Calculated properties

crystal & symmetry & functional & ε$_{∞}$ (IPA) & abs. coeff. (589 nm) [per μm] & maximum theoretical power conversion efficiency (PCE) of a solar absorber layer 30 nm thick [%] \\
\hline
lutetium tungsten oxide LuWO$_{4}$ & P2/c, No. 13 & r2SCAN+U with independent particles and r2SCAN+U's gap & 5.03 & 1.44 & 1.83 \\